Computed values

Within HSE06, CePaN2Se (I4mm) is found to have a theoretical least direct gap of 1.54 eV.
Within HSE06+D3, AlCdSbSe (R3m) is found to have a theoretical least direct gap of 1.36 eV, a theoretical band gap with spin-orbit coupling of 1.14 eV, a density of 5.09 g/cm³ and an energy above competing phases of -4 meV/atom.
Within r²SCAN+rVV10, C5H10N2O5 (C2/c) is found to have a theoretical least direct gap of 5.35 eV.
Within HSE06+D3, Ag3CuTeS (P21) is found to have a theoretical least direct gap of 1.05 eV, a theoretical band gap with spin-orbit coupling of 0.79 eV, a density of 8.01 g/cm³ and an energy above competing phases of 45 meV/atom.
Cs2CeCu2Se4 (C2/m) was studied in HSE06, where its theoretical least direct gap equals 1.37 eV, its theoretical band gap with spin-orbit coupling equals 1.01 eV and its theoretical least direct gap with spin-orbit coupling equals 1.27 eV.
Ra2MgB2O6 (R-3m) was studied in HSE06, where its theoretical least direct gap equals 6.07 eV.
Within r2SCAN, BaSrZrSnO6 (F-43m) is found to have a theoretical least direct gap of 5.10 eV and a theoretical band gap with spin-orbit coupling of 5.04 eV.
TiZnSb2O6 (R-3m) was studied in r²SCAN+rVV10, where its theoretical least direct gap equals 2.45 eV.
SnKPS4 (P21/c) was studied in HSE06, where its theoretical least direct gap equals 2.57 eV, its theoretical band gap with spin-orbit coupling equals 2.54 eV and its theoretical least direct gap with spin-orbit coupling equals 2.55 eV.
Y2P4O13 (C2221) was studied in HSE06, where its theoretical least direct gap equals 7.61 eV and its theoretical band gap with spin-orbit coupling equals 7.61 eV.
Within HSE06, Ni5GeO4(BO3)2 (Pmc21) is found to have a theoretical least direct gap of 1.82 eV.
TiIrZnAl (F-43m) was studied in GW (G0W0 from r²SCAN), where its theoretical least direct gap equals 1.05 eV, its quasiparticle weight at valence top equals 0.74, its quasiparticle weight at conduction bottom equals 0.74 and its theoretical least direct gap with spin-orbit coupling equals 0.99 eV.
Nb3Sr2Ba5O15 (I4) was studied in HSE06, where its theoretical least direct gap equals 0.20 eV.
Zn3H2Cl4 (Fdd2) was studied in HSE06, where its theoretical least direct gap equals 5.83 eV, its density equals 2.63 g/cm³ and its energy above competing phases equals 32 meV/atom.
Within HSE06+D3, InZnCsAs2 (P21/c) is found to have a theoretical least direct gap of 0.86 eV, a density of 5.78 g/cm³ and an energy above competing phases of -22 meV/atom.
C8H24Cl6N2Re (Fm-3m) was studied in r²SCAN+rVV10, where its theoretical least direct gap equals 3.39 eV and its theoretical band gap with spin-orbit coupling equals 1.86 eV.